r2SCAN shifted to the HSE06 gap + SOC predicts that BaBiAuSe3 in P21/m has a calculated energy difference ΔE (absorption onset minus band gap) of 0.61 eV, a photon energy hν at the 10 per micron onset of direct absorption of 2.15 eV, a direct absorption coefficient at 589 nm of 9.0 per μm and a photovoltaic efficiency limit of a 0.5 μm film from direct optical transitions of 16.7 %.
r2SCAN shifted to the HSE06 gap predicts that the cesium rubidium cadmium germanide CsRbCdGe in Amm2 has a calculated energy difference ΔE (absorption onset minus band gap) of 0.47 eV, a photon energy hν at the 10 per micron onset of direct absorption of 1.55 eV, a direct absorption coefficient at 589 nm of 38 per μm and a photovoltaic efficiency limit of a 0.5 μm film from direct optical transitions of 11.3 %.